Task: estimate the DD-RSH-CAM result for a Te-site vacancy (VTe) in Y2O2Te [I4/mmm] (remark: further charges may be stable).
Answer: double donor level (+/2+) above Ev 1.74 eV, double donor level (+/2+) below Ec 0.19 eV, donor level (0/+) above Ev 1.88 eV and donor level (0/+) below Ec 0.05 eV

Task: estimate the DFT-r2SCAN result for Ba2In2Ga [C2/m].
Answer: C11 54.1 GPa, C12 15.8 GPa, C13 18.9 GPa, C22 57.6 GPa, C23 17.2 GPa and C33 55.5 GPa

Q: What does DFT-r2SCAN give for Hf3Zr3MnTe2 [P-62m]?
A: The main component Vzz of the EFG tensor at Hf is -21.4 ×10²¹ V/m², the EFG asymmetry (Hf) is 0.79, the abs(CQ) for Hf is 1741 MHz, the frequency of the uppermost Hf NQR line is 348 MHz, the main component Vzz of the EFG tensor at Zr is -2.88 ×10²¹ V/m² and the EFG asymmetry (Zr) is 0.19.

Task: estimate the AMSET without the carriers' screening of phonons (r2SCAN's bands fitted to HSE06's, with spin-orbit coupling) result for TlGaTe2 [I4/mcm].
Answer: relative contribution of polar optical phonons to electron scattering in the pure crystal at 900 K 96 %, n-type power factor anisotropy at 900 K (AMSET, best-axis peak over worst-axis value at the same doping) 1.7, n-type PF_max at 900 K (AMSET, best axis) 18.3 μW/(cm K²), n-type electrical conductivity from AMSET at a carrier density of 10¹⁹ cm⁻³ and T = 900 K 15 S/cm and μn from AMSET at 900 K and 10¹⁹ electrons/cm³ 9 cm²/(V s)

Q: What does DFT-r2SCAN give for Y3Cu4Si4 [Immm]?
A: The percent expansion of the a axis for 1% volume expansion is 0.31, the Δb/b (%) per 1% ΔV/V is 0.35 and the linear strain along c (%) per 1% increase in volume is 0.34.

Q: What does DFT-r2SCAN give for chalcopyrite MgSnAs2?
A: The formation energy from the elements is -0.42 eV atom⁻¹.

Task: estimate the DFT-r2SCAN result for Ti2CTe [P63/mmc].
Answer: plasma frequency 2.92 eV, Fermi-surface rms average of vF 3.84 ×10⁵ m/s, product of resistivity and mean free path 25.1 ×10⁻¹⁶ Ω m², plasma frequency along the direction where it is lowest 2.82 eV, maximum plasma energy ħω_p 3.10 eV and ρλ along the most favorable axis 23.3 ×10⁻¹⁶ Ω m²

Task: estimate the DFT-r2SCAN result for Ca6Rh5O15 [R32].
Answer: in-plane (ab) electron effective mass 20 m₀ and electron effective mass me* along the c direction 9.8 m₀

Task: estimate the DFT-r2SCAN result for LaMgGe2 [I4_1/amd].
Answer: mass per unit volume 5.59 g/cm3

Task: estimate the r2SCAN+U result for Fr2LiMn3F12 [R-3].
Answer: effective density of states in the valence band at room temperature 8.2e+19 per cm³, valence-band separation Ev1 − Ev2 within the VBM spin channel 0.82 eV and magnitude of the VBM offset between spin channels 2.43 eV

Task: estimate the r2SCAN+rVV10 result for F-43m CuCl(100) on Pm-3m LaAlO3(100), fit 3.
Answer: work per unit area to separate the interface into two free surfaces 1.13 J/m2, minimum distance across the interface d_min 1.90 Å and interface dipole Δ 1.48 eV

Task: estimate the DFT-r2SCAN result for As substituting for Si at the ScSi(010)/Si(001) interface (0.42×10¹⁴ per cm²) (remark: the Fermi level reaches a band edge; an idealized interface; this method failed its lab check).
Answer: ΔSBH for electrons (doped − undoped) 0.00 eV

Q: What does DFT-r2SCAN give for Ti2PtZn [I4/mmm]?
A: The abs. cross section per particle volume (small sphere in water, 400–700 nm) is 18 μm²/μm³ and the abs. cross section per particle volume (small sphere in water, 700–1350 nm) is 5.6 μm²/μm³.

Task: estimate the r2SCAN+rVV10 result for BaAgAsSe3 [C2/m].
Answer: hydrostatic pressure coefficient of the energy gap -94.2 meV/GPa, calculated volumetric deformation potential of the energy gap 3.28 eV, calculated V(∂Eg^dir/∂V) 3.20 eV and bulk modulus B 34.8 GPa

Q: What does the study of doping limits (r2SCAN+rVV10, against HSE06's band edges) give for HgZn4Te5 [R3m]?
A: The Fermi-level limit for hole doping, measured upward from the top of the valence band is -0.56 eV and the n-type doping limit below the conduction band minimum is 0.67 eV.

Q: What does DFT-r2SCAN give for Ta5Fe3 [P63/mcm]?
A: The electronic density of states N(EF) with SO coupling is 0.88 per eV per atom and the E_coh with spin-orbit coupling is 6.34 eV atom⁻¹.

Q: What does AK13 give for chalcopyrite ZnSnAs2 [I-42d]?
A: The calculated largest spacing between adjacent energy levels near the Fermi level is 0.705 eV and the calculated HOMO-LUMO gap is 0.705 eV.
In experiments on ZnSnAs2 (I-42d), the band gap is 0.7 eV.

Q: What does r2SCAN+rVV10 give for C38H18O12S2 [P-1]?
A: The convex hull distance ΔE_hull is 256 meV per atom, the cohesion energy is 5.61 eV atom⁻¹ and the mass per unit volume is 1.81 g/cm3.

Task: estimate the r2SCAN+rVV10 result for Ti2Se (010) deposited on NiSb2 (010).
Answer: work per unit area to separate the interface into two free surfaces 1.86 J/m2, minimum distance across the interface d_min 2.56 Å and work function difference (film minus the substrate) -0.964 eV

Q: What does DFT-PBEsol give for Cu4TiSe4 [I-42m]?
A: The V/N is 19.1 Å³/atom.

Q: What does r2SCAN+U give for Cu2NiMn3O8 [R-3m]?
A: The shortest Mn–O bond length is 1.93 Å, the shortest Cu–O bond length is 1.97 Å and the shortest Ni–O bond length is 2.05 Å.

Q: What does r2SCAN + spin-orbit coupling give for holes in the valence band of cotunnite-type BaF2 (remark: The holes are so heavy that they may hop rather than move in bands, which the calculation assumes)?
A: The Seebeck coefficient α for a doping density of 1e+18/cm³ at 900 K is 905 μV/K, the Seebeck coefficient α for a doping density of 1e+19/cm³ at 900 K is 706 μV/K, the Seebeck coefficient α for a doping density of 1e+20/cm³ at 900 K is 508 μV/K and the Seebeck coefficient α for a doping density of 1e+21/cm³ at 900 K is 311 μV/K.

Q: What does DFT-HSE06 give for ZrBr2Cl2 [P2/c]?
A: The calculated bandgap is 4.04 eV.

Task: estimate the the bands' velocities (r2SCAN, with PBEsol's spin-orbit correction) result for SrTa2Ir2 [I4/mmm].
Answer: ħω_p (r²SCAN) 3.78 eV